DFT results

Within DFT-r2SCAN, VMoP2 in P-3m1 is found to have a mean net atomic charge of V from Bader analysis of 1.17 e, a mean net atomic charge of Mo from Bader analysis of 0.86 e and a mean net atomic charge of P from Bader analysis of -1.02 e.

Within DFT-PBEsol, MgIn3O in Pm-3m is found to have a lowest zone-center optical phonon frequency (negative if imaginary) of -104.1 cm-1.

Within MACE-MPA-0 (machine-learned potential), Cd6MgSe5Te2 in R3m is found to have a G_Hill of 13.01 GPa, a Young's modulus (Voigt–Reuss–Hill average) of 34.99 GPa, a c11 of 59.52 GPa, a c12 of 29.32 GPa, a c13 of 24.37 GPa and a c33 of 63.87 GPa.

Within DFT-r2SCAN, Al6FeSi2 in P-62m is found to have a lowest formation energy of an A_B + B_A antisite defect pair of 0.64 eV.

Within DFT-PBEsol, Ga5Ru2Ba in Immm (+0.5% biaxial strain parallel to (001)) is found to have a DOS near E_F (about ±0.2 eV) of 0.622 states/eV per atom, an elastic strain energy of 0.375 meV per atom and a mean in-plane stress (negative in compression) of 0.651 GPa.

Within r2SCAN+rVV10, C4H6BF4LiO2 in P212121 is found to have a hull distance of 111 meV per atom, a cohesive energy of 4.80 eV per atom and a density of 1.74 g cm⁻³.

Within HSE12, the (101) surface plane of Cu2RhHf3 in P4/mmm (film 9.2 angstroms in thickness) is found to have a calculated E_g of 0.00 eV.

Within DFT-r2SCAN, IrCaSr2O6 in Fm-3m is found to have a magnetic moment per atom of 0.00 μ_B/atom.